First-principles data

CaSrNI [P-6m2], P3m1 chemical order, 0% hetero-pairs
functional: DD-r²SCANH
theoretical band gap: 3.57 eV